Computed values

| formula | symmetry | method | result |
|---|---|---|---|
| intermetallic AgInBi | Immm | r2SCAN | cell volume (12 atoms) 300.1 Å³ |
| K$_{2}$H$_{2}$F$_{3}$(HF$_{2}$) | C2 | r2SCAN | cell volume (40 atoms) 504.0 Å³; volume per atom 12.60 Å³ |
| K$_{3}$FeO$_{3}$ (potassium iron oxide) | C2/m | r2SCAN | cell volume (Z = 4) 495.9 Å³; volume per atom 17.71 Å³ |
| M'-type YTaO$_{4}$ | - | PET-OMAD-S (machine-learned potential) | cell volume 145.2 Å³; number of formula units Z 2 |
| KInW2O8 | P-3m1 | PBEsol | cell volume 214.9 Å³; number of atoms in the cell 12 |
| Cs$_{2}$K$_{2}$HgSb$_{2}$ (cesium potassium mercury antimonide) | R$\bar{3}$m | r2SCAN | cell volume (hexagonal axes) 1060 Å³; number of formula units Z 3 |
| Ti2Mo5Co | Pmmm | PET-OMat-S (machine-learned potential) | cell volume (8 atoms) 121.3 Å³ |
| LiBa$_{2}$AgAs$_{2}$ (lithium barium silver arsenide) | P$\bar{6}$m2 | LDA | cell volume 154.8 Å³; number of formula units Z 1 |
| intermetallic Nb$_{8}$Cu$_{2}$AlIn | P422 | PBEsol | cell volume 202.4 Å³; number of atoms in the cell 12 |
| Cu2SiO3 | Cmc21 | HSE06 | cell volume (24 atoms) 303.8 Å³ |
| Li$_{2}$SnN$_{2}$ (lithium tin nitride) | P$\bar{3}$m1 | PET-MAD-S 1.6 (machine-learned potential) | cell volume 49.71 Å³; number of formula units Z 1 |
| Ge$_{5}$Si$_{3}$ | R3m | r2SCAN | cell volume (hexagonal axes) 520.1 Å³; number of atoms in the cell 24 |